First-principles data

## Ni15Ti4O24 (P-3m1)
r2SCAN+U results
highest mode slope: 4.4 cm-1/GPa
highest mode Gruneisen parameter: 1.08
least Gruneisen parameter of modes from 50 cm-1: 0.09
bulk modulus: 194 GPa

## MnPS3 (C2/m)
r2SCAN+rVV10 results
highest mode slope: 4.9 cm-1/GPa
highest mode Gruneisen parameter: 0.23
least Gruneisen parameter of modes from 50 cm-1: 0.05
bulk modulus: 27 GPa

## Li2Si3O7 (Pbcm)
DFT (r2SCAN) results
highest mode slope: 6.3 cm-1/GPa
highest mode Gruneisen parameter: 0.37
least Gruneisen parameter of modes from 50 cm-1: -4.5
bulk modulus: 74 GPa

## Be2Ge2AsP3 (C2)
DFT (r2SCAN) results
highest mode slope: 11.1 cm-1/GPa
highest mode Gruneisen parameter: 1.64
least Gruneisen parameter of modes from 50 cm-1: -0.5
bulk modulus: 87 GPa